First-principles data

Q: What does r2SCAN meta-GGA give for orthorhombic TiVPt4 (Pmmm)?
A: The phonon-limited resistivity at 300 K along the best direction in r2SCAN is 10.41 μΩ cm, the ratio of the highest to the lowest resistivity by direction in r2SCAN is 5.44, the phonon-limited resistivity at 77 K by Ziman's formula in r2SCAN is 2.96 μΩ cm, the rise of the phonon-limited resistivity with temperature at 300 K in r2SCAN is 0.362 % per K, the Drude lifetime of the electrons at 300 K in r2SCAN is 9.8 fs and the plasma energy in r2SCAN is 5.18 eV.